r²SCAN run on N₃NaUZn (space group P2₁/m) finished: mean Bader charge on sodium atoms = 0.85 e, mean Bader charge on zinc atoms = 1.06 e, mean Bader charge on uranium atoms = 2.49 e, mean Bader charge on nitrogen atoms = -1.47 e
MACE-MPA-0 (machine-learned potential) run on Al₂O₅Zr (space group Cmcm), +1% isotropic strain within the (001) plane finished: volume per atom = 11.6 Å3/atom
r²SCAN run on Al₂AmO₈Si₂ (space group P3̄c1) finished: me* (∥ ab) = 0.44 m_e, effective mass of electrons along the crystallographic c axis = 0.48 m_e
r²SCAN run on ordered BaW₀.₅Mo₀.₅O₄ (space group I4̄), 300 K finished: lattice thermal conductivity along the a axis within a single 100 nm grain = 1.8 W/mK, b-axis lattice thermal conductivity of a single 100 nm grain = 1.8 W/mK, lattice thermal conductivity along the c axis within a single 100 nm grain = 1.6 W/mK
r²SCAN run on HfO₇Si₂Sn (space group C2) finished: low-frequency dielectric constant = 31.2
r²SCAN run on As₂O₈Zn₃ (space group P2₁/c) finished: mass-specific isochoric heat capacity at 298 K = 0.508 kJ/(kg K)
r2SCAN with HSE06 band edges run on tetragonal As₂O₅, C_{O}, 8b position, fractional coordinates 0.02, 0.76, 0.67 (remark: further charges may be stable) finished: (0/2−) defect level above the top of the valence band = 3.10 eV, (0/2−) defect level below the bottom of the conduction band = 0.59 eV
r2SCAN+rVV10 run on Bi₂NpRb₂S₆ (space group C2/m) finished: Vzz(Rb) = -4.87 ×10²¹ V/m², ηQ(Rb) = 0.25, Rb quadrupolar coupling magnitude = 15.7 MHz, highest-frequency Rb NQR line = 7.94 MHz, Vzz(Bi) = -4.12 ×10²¹ V/m², ηQ(Bi) = 0.97